Simulation summary

Task: estimate the r²SCAN result for HfPu₂UN₄ in #10.
Answer: hull distance 4 meV per atom, cohesive energy Ec 6.39 eV atom⁻¹, density of states at the Fermi level 0.57 per eV per atom, unrenormalised electronic heat capacity coefficient 10.80 mJ/(mol K²), D_calc 14.12 g/cm³ and ΔEf with SOC -1.729 eV atom⁻¹

Q: What does r²SCAN give for Au2Pb?
A: The volumetric change from elements to compound is -2.11 %, the formation energy (E_form) is -17.88 kJ/mol, the energy above the convex hull of competing phases is -6.0 kJ/mol, the Young's modulus is 58.3 GPa, the inverse volume compressibility is 93 GPa and the shear modulus G is 21 GPa.